Computed values

GaN, pair made of substitutional Al on the Ga site and substitutional Ca on the Ga site
functional: HSE06
binding energy (positive if they attract) (Fermi level at the valence band's top): 0.07 eV
binding energy (positive if they attract) (Fermi level at mid-gap): 0.05 eV
binding energy (positive if they attract) (Fermi level at the conduction band's bottom): 0.05 eV
binding energy (positive if they attract) (between neutral defects): 0.05 eV

Zr3Fe2Si3 (Cmcm)
functional: r²SCAN
states at the Fermi level: 0.41 per eV per atom

CdMg2Se4Sn (No. 25)
functional: LDA
remark: doubtful: it includes the strain energy of another functional's geometry
formation energy: -0.82 eV per atom

Rh3ZnGa2 (P-3m1)
functional: r²SCAN
resistivity times mean free path along worst axis: 22.5 ×10⁻¹⁶ Ω m²